Calculated properties

r²SCAN gives Y2Ni2Ga (Cmmm, orthorhombic) a volume of the unit cell of 189.3 Å³, a number of formula units Z of 2 and a volume per atom of 18.93 Å³.